Simulation summary

compound; space group; system; theory; isomer shift against a source in SmPd3 (Gd) [mm/s]; quadrupole coupling (Gd) [mm/s]; field gradient Vzz (Gd) [×10²¹ V/m²]; field gradient's asymmetry (Gd)
GdYO2Te; I4mm; 155Gd Mössbauer spectrum; DFT (r2SCAN); 0.51; 5.98; 13.6; 0.00